We ran DFT-r2SCAN on Y4Rh3Pd in P4/mmm, no. 123 and found that its modulus of rigidity is 33.3 GPa, its Young's modulus is 90.8 GPa, its Poisson's ratio (μ) is 0.36, its ρ is 7.89 g/cc, its bulk modulus is 111 GPa and its universal elastic anisotropy (AU) is 0.04.

We ran DFT-HSE06 on Cs2KMoBr6 in Fm-3m and found that its magnetic moment per atom is 0.30 μB/atom.